According to r2SCAN+rVV10, Lu4Po3S4 in C2/m, #12 has a field gradient Vzz (Lu) of 8.03 ×10²¹ V/m², a field gradient's asymmetry (Lu) of 0.61, a quadrupole coupling size (Lu) of 678 MHz and a highest NQR line (Lu) of 140 MHz.

According to r2SCAN, KAlSe2 in I-42d (at 8 GPa) has a calculated band gap of 3.50 eV.

At the r2SCAN level, BaIn2O4 in P21/m shows an electrons per atom (filled shells, Ba 5p) of 5.9, a band centre from the valence band top (filled shells, Ba 5p) of -10.53 eV, an electrons per atom (filled shells, In 5s) of 0.6, a band centre from the valence band top (filled shells, In 5s) of -4.30 eV, an electrons per atom (filled shells, In 5p) of 0.7 and a band centre from the valence band top (filled shells, In 5p) of -2.53 eV.

At the r2SCAN level, Ba4PtO6 in R-3c, #167 (temperature: 300 K) shows a lattice thermal conductivity within one 100 nm grain (a) of 2.0 W/(m K), a lattice thermal conductivity within one 100 nm grain (b) of 2.0 W/(m K) and a lattice thermal conductivity within one 100 nm grain (c) of 2.4 W/(m K).

At the r2SCANh level, Na3Ag2AuS3 in Cmcm (remark: without LO-TO splitting) shows a top optical phonon of 342 cm-1.

According to PBEsol, Rb2AgYF6 in Fm-3m has a calculated smallest direct gap of 2.927 eV.

According to r2SCAN, MoCo3Ga2 in P4/mmm, #123 has a colour CIELAB (L*) of 77, a colour CIELAB (a*) of -2, a colour CIELAB (b*) of 0.00 and a colour CIELAB (C*) of 2.

According to r2SCAN, MnPt14Cu in P4/mmm has an electrons per atom (filled shells, Mn 3d) of 5.5, a band centre from the Fermi level (filled shells, Mn 3d) of -2.88 eV, an electrons per atom (filled shells, Pt 5d) of 9.0, a band centre from the Fermi level (filled shells, Pt 5d) of -3.41 eV, an electrons per atom (filled shells, Cu 3d) of 9.7 and a band centre from the Fermi level (filled shells, Cu 3d) of -2.25 eV.

According to r2SCAN, WCoPt in Imm2 (remark: metallic, and in good metals electrons carry most of the heat) has a bulk over shear modulus of 2.20, a longitudinal sound speed of 5.02 km/s, a transverse sound speed of 2.67 km/s, a mean sound speed of 2.98 km/s, a Debye temperature of 370 K and a minimum lattice thermal conductivity of 1.0 W/(m K).

According to v2-sregTM, CoTi2Cu2 in P-3m1, #164 has a density of states within about 0.2 eV of the Fermi level of 1.043 states/eV per atom, a spin polarisation near the Fermi level of -14.22 % and a largest spin moment on one atom of 0.874 μB.

According to r2SCAN, Ba2Mg3AlGe4 in P-4m2, #115 has a mean Bader basin volume (Ba) of 27.7 Å³, a mean Bader basin volume (Mg) of 7.1 Å³, a mean Bader basin volume (Al) of 15.2 Å³ and a mean Bader basin volume (Ge) of 37.4 Å³.

At the r2SCAN+U level, Mn8O13F3 in P1, #1 shows a states at the Fermi level of 0.042 per eV per atom.

According to r2SCAN+rVV10, GaAl2Sb3 in Cc, #9 has an elastic constant (C11) of 107 GPa, an elastic constant (C12) of 35.4 GPa, an elastic constant (C13) of 29.0 GPa, an elastic constant (C22) of 107 GPa, an elastic constant (C23) of 29.1 GPa and an elastic constant (C33) of 113 GPa.

According to HISS, HfPdAl2 in P4/mmm (on the lattice of HfPdGa2) has a calculated band gap of 0.00 eV.

At the HSEsol level, In2BiS in R-3m, #166 shows a calculated band gap of 0.00 eV.

According to HSE06, CaCeF6 in Fm-3m, #225 has a calculated band gap of 5.54 eV.

At the AK13 level, BaMg2Si2O7 in C2/c, #15 (uniaxially strained by +2% along [100]) shows a calculated band gap of 7.38 eV.

According to LDA, SnV2Te3Se3 in P3m1, #156 has a density of states within about 0.2 eV of the Fermi level of 0.757 states/eV per atom, a spin polarisation near the Fermi level of 48.24 % and a largest spin moment on one atom of 1.115 μB.

According to r2SCAN+rVV10, zinc on the germanium site (5-fold site) in tetragonal Ru2Ge3 (1 out of 24) has a substitution energy of 1.47 eV.

According to r2SCAN+D3(BJ), TaWMoS6 in Cm, #8 (+2% biaxial (001) strain at constant perpendicular cell length) has a density of states within about 0.2 eV of the Fermi level of 0.277 states/eV per atom, an energy relative to the unstrained cell of 6.227 meV/atom and a mean in-plane stress, positive in tension of 2.783 GPa.

According to r2SCAN+rVV10 with HSE06 band edges, a cubic AlP(100)/tetragonal Cu2HgSiTe4(001) junction has a valence offset (film less substrate) of -0.65 eV and a conduction offset (film less substrate) of 0.92 eV.

At the r2SCAN with HSE06 band edges level, zinc on the copper site in CuMg2AlSe4 in I-42m, #121 (optimal growth conditions for forming the defect) (remark: further charges may be stable) shows a formation energy with Fermi level in mid gap of 0.41 eV.

At the r2SCAN level, MgGa2SiP4 in I-4, #82 shows an energy of formation of -0.48 eV/atom.

At the HSE06 level, La2NiPd in P4/mmm, #123 shows a calculated band gap of 0.00 eV.

According to PBEsol, Ir2PtNi in I-4m2, #119 has a volume of 13.4 Å³/atom.

According to r2SCAN+rVV10, CoN2F2 in P-3m1, #164 has a bulk over shear modulus of 3.46, a longitudinal sound speed of 3.64 km/s, a transverse sound speed of 1.66 km/s, a mean sound speed of 1.87 km/s, a Debye temperature of 234 K and a minimum lattice thermal conductivity of 0.68 W/(m K).

According to HSE06 + spin-orbit coupling, the junction between Si1−xGex (x = 0.625) and Si grown on Si0.5Ge0.5(001) has an electron barrier from the first layer into the second of -0.541 eV, a hole barrier from the first layer into the second of 0.398 eV, a calculated first layer's gap of 0.936 eV and a calculated second layer's gap of 0.793 eV.

At the PET-OMAD-S (machine-learned potential) level, ordered Cd0.2Zn0.8Te in R3m, #160 shows a volume of 29.2 Å³/atom.

According to r2SCAN+U shifted to the HSE06 gap, Ti3O5(SO3) in P1, #1 has a refractive index at long wavelengths of 2.08, an electronic permittivity of 4.31, a refractive index at 589 nm of 2.15, a birefringence at long wavelengths of 0.171, a birefringence at 589 nm of 0.195 and a Abbe number of 19.

At the r2SCAN+U level, ordered CaW0.5Mo0.5O3 in P21/c, #14 shows a field gradient Vzz (Mo) of 4.69 ×10²¹ V/m², a field gradient's asymmetry (Mo) of 0.52, a quadrupole coupling size (Mo) of 2.49 MHz and a highest NQR line (Mo) of 0.713 MHz.

According to r2SCAN, MgB2C2 in Cmce, #64 (temperature: 600 K) has a lattice thermal conductivity within one 100 nm grain (a) of 22 W/(m K), a lattice thermal conductivity within one 100 nm grain (b) of 22 W/(m K) and a lattice thermal conductivity within one 100 nm grain (c) of 4.1 W/(m K).

According to HSE06, CuBSSe in I212121 has a lattice constant a of 5.075 Å, a lattice constant b of 5.283 Å, a lattice constant c of 9.254 Å, a density of 4.963 g/cm³, a mean distance to the nearest neighbour of 2.069 Å and a mean distance from Se to its 2 nearest neighbours of 2.076 Å.